Simulation summary

crystal; functional; minimal coincident interface area (MCIA) with sapphire(0001) within 2% strain [Å²]; misfit strain for the best simple match to sapphire(0001) [%]
ludwigite-type Ni2GaO2(BO3); r²SCAN+U; 137; 16.6